## CuSe2Zr (space group P-3m1, trigonal)
r2SCAN-L results
cell volume V: 77.53 Å³
number of formula units Z: 1
volume per atom: 19.38 Å³

## NbSSe7W3 (space group P3m1, trigonal)
rev-vdW-DF2 results
cell volume V: 246.6 Å³
number of atoms in the cell: 12

## CrB-type calcium monosilicide
r²SCAN results
cell volume V: 189.6 Å³
number of atoms in the cell: 8

## HfMn9Zr2 (space group P3m1, trigonal)
r²SCAN results
cell volume V: 191.3 Å³
number of formula units Z: 1

## SrP6 (space group Pm-3m)
WC results
cell volume V (7 atoms): 184.8 Å³

## AlAsGa3P2Sb (space group Pmm2, orthorhombic)
GFN1-xTB (tight binding) results
cell volume V: 189.7 Å³
number of formula units Z: 1

## hafnium orthosilicate (HfSiO4) (space group P-4m2, tetragonal)
SevenNet-l3i5 (machine-learned potential) results
cell volume V (Z = 1): 61.90 Å³

## MgZnTe2 (space group R3m)
r²SCAN results
cell volume V (hexagonal axes, 12 atoms): 373.1 Å³